Simulation summary

Formula  Space group  Method  Result
GaAl3InCuS8  R3m  DFT-r2SCAN  unit-cell volume (hexagonal axes) 782.2 Å³; number of atoms in the cell 42
PdMg3Y3Si2  P-62m  DFT-r2SCAN  volume of the unit cell (Z = 1) 193.4 Å³